First-principles data

TaN (112̄0) [P6̄m2]/tetragonal AgInS₂ (103), coincidence cell 2 / r²SCAN+rVV10 / shortest distance across: 2.30 Å / interface dipole: -0.984 eV
rhombohedral Sb (0001)/SiC (110) [F4̄3m] / r²SCAN+rVV10 / shortest distance across: 2.21 Å / interface dipole: -0.464 eV
Pm-3m ScAl3(110) on P-3m1 CaMg2N2(10-11) / r²SCAN+rVV10 / shortest distance across: 1.84 Å / interface dipole: 2.50 eV
hexagonal Mg (101̄0)/orthorhombic Pt₂Ge₃ (100) / r²SCAN+rVV10 / shortest distance across: 2.53 Å